DFT results

r2SCAN+U gives Ac$_{2}$Ba$_{2}$Fe$_{4}$O$_{11}$ [Cmmm] a total spin moment of 0.00 μB/formula unit.